With a dielectric-dependent hybrid with spin–orbit coupling, we obtain for a SrSnO3/K0.5Na0.5TaO3 heterostructure (substrate: BaSn0.25Ti0.75O3(001)) a hole barrier from SrSnO3 into K0.5Na0.5TaO3 of -0.535 eV, a calculated energy gap of SrSnO3 of 4.36 eV and a calculated energy gap of K0.5Na0.5TaO3 of 3.78 eV. With DFT (r2SCAN), we obtain for Y3ZrPd12 in P4/mmm a formation energy from the elements of -0.88 eV atom⁻¹. With r2SCAN+rVV10, we obtain for triclinic BiRbH2F8 in P-1 a zz component of the Rb electric-field-gradient tensor in its principal axis system of 5.09 ×10²¹ V/m², a (V_xx − V_yy)/V_zz at the Rb site of 0.96, an unsigned quadrupole coupling constant (QCC) of Rb of 16.4 MHz, a highest Rb NQR frequency of 9.39 MHz, a zz component of the Bi electric-field-gradient tensor in its principal axis system of 20.3 ×10²¹ V/m² and a (V_xx − V_yy)/V_zz at the Bi site of 0.37. With r2SCAN with spin–orbit coupling, we obtain for Cu2CdGeTe2S2 in Fmm2 (remark: The undoped crystal's own electrons and holes change the coefficient by 10 μV/K or more up to 10¹⁸ per cm³ at 300 K, up to 10¹⁹ at 600 K and up to 10²⁰ at 900 K, and the second set's often at heavier doping and lower temperature too. Those values, of which some even have their sign reversed, hang on the gap, and on giving electrons and holes the same relaxation time. r2SCAN usually makes a gap too narrow. HSE06 gives these bands a gap of 0.72 eV) an intrinsic Seebeck coefficient along the a axis at 300 K of 28 μV/K, an intrinsic Seebeck coefficient along the a axis at 600 K of 50 μV/K, an intrinsic Seebeck coefficient along the a axis at 900 K of 50 μV/K, a S_b (undoped, 300 K) of -420 μV/K, a S_b (undoped, 600 K) of -274 μV/K and a S_b (undoped, 900 K) of -214 μV/K.